Calculated properties

gamma-Ge3N4 in No. 227 by MS2 -> formation energy per atom -0.1 eV per atom [observed: Ge3N4 (phase not stated): formation enthalpy = -65.3 kJ/mol (298 K)]
Sc6Mg5In in Cmmm by DFT (r2SCAN) -> shear modulus of elasticity 34.1 GPa, modulus of elasticity 84.9 GPa, lateral contraction ratio ν 0.24, theoretical density 3.05 g/cc, bulk modulus 55.3 GPa, elastic anisotropy index Aᵁ 3.6